Task: estimate the DFT (r2SCAN) result for a kappa-phase BMo$_{4}$Zr$_{9}$(0001) slab (outermost layer Mo, subsurface 3 Zr and, on the other side, outermost layer 3 Zr, subsurface Zr$_{3}$Mo$_{3}$B).
Answer: mean surface energy 2.30 J/m² and mean tensile surface stress averaged over directions 2.4 N/m

Task: estimate the DFT (r2SCAN) result for the (100) surface of RbOs2O6 in Fd-3m (ending in RbO4 over O and, on the other side, ending in O over 2 Os).
Answer: mean surface energy 1.00 J/m² and mean tensile surface stress averaged over directions -0.3 N/m

Q: What does DFT (r2SCAN) give for the (0001) surface plane of CrN (chromium mononitride) in P6$_{3}$/mmc (outermost layer a half layer of N, subsurface Cr and N)?
A: The mean surface energy is 2.85 J/m² and the mean tensile surface stress averaged over directions is 1.7 N/m.

Task: estimate the DFT (r2SCAN) result for a MgTi$_{3}$Zn$_{4}$(011) slab in Pmmm (outermost layer TiZn, subsurface TiZn and TiZn and, on the other side, outermost layer MgZn, subsurface TiZn).
Answer: mean surface energy 1.72 J/m² and mean tensile surface stress averaged over directions 2.0 N/m

Task: estimate the DFT (r2SCAN) result for a cubic Laves phase Al$_{2}$Eu(110) slab (outermost layer Al, subsurface EuAl and, on the other side, outermost layer EuAl, subsurface Al).
Answer: mean surface energy 1.22 J/m² and mean tensile surface stress averaged over directions 0.4 N/m

Q: What does DFT (r2SCAN) give for a CaLa$_{5}$Y$_{6}$(110) slab in C2/m (outermost layer Ca, subsurface Y and, on the other side, outermost layer Y, subsurface La, Y and La)?
A: The mean surface energy is 0.93 J/m² and the mean tensile surface stress averaged over directions is 0.8 N/m.

Q: What does DFT (r2SCAN) give for a Ba$_{2}$Ga$_{10}$Pd(101) slab in I4/mmm (outermost layer Ga, subsurface Pd and, on the other side, outermost layer Ba, subsurface Ga and Ga)?
A: The mean surface energy is 0.82 J/m² and the mean tensile surface stress averaged over directions is 1.2 N/m.

Q: What does DFT (r2SCAN) give for the (100) surface of Mg2TiO4 in P4122 (ending in half a plane of O over 2 Mg and, on the other side, ending in half a plane of O over Mg3TiO4, 2 O and 2 Ti)?
A: The mean surface energy is 1.67 J/m², the filled surface states above valence top is 0.47 eV and the mean tensile surface stress averaged over directions is 0.4 N/m.

Task: estimate the DFT (r2SCAN) result for an OSc$_{2}$Zr(10$\bar{1}$1) slab in P6$_{3}$/mmc (outermost layer Sc, subsurface O and, on the other side, outermost layer Zr, subsurface Sc and O).
Answer: mean surface energy 1.44 J/m² and mean tensile surface stress averaged over directions 1.2 N/m

Q: What does DFT (r2SCAN) give for a Ga$_{3}$Mn(111) slab in P4$_{2}$/mnm (outermost layer 2 Ga, subsurface Mn and, on the other side, outermost layer Ga, subsurface 2 Ga)?
A: The mean surface energy is 1.06 J/m² and the mean tensile surface stress averaged over directions is 0.4 N/m.

Task: estimate the DFT (r2SCAN) result for a Hf$_{5}$S$_{8}$(0001) slab in R$\bar{3}$m (outermost layer Hf, subsurface 4 S and, on the other side, outermost layer 4 S, subsurface 4 Hf).
Answer: mean surface energy 0.60 J/m² and mean tensile surface stress averaged over directions -0.7 N/m

Task: estimate the DFT (r2SCAN) result for the (111) surface of inverse Heusler Fe2CoSi in F-43m (ending in Fe over Si and, on the other side, ending in Fe over Co).
Answer: mean surface energy 2.56 J/m² and mean tensile surface stress averaged over directions 1.4 N/m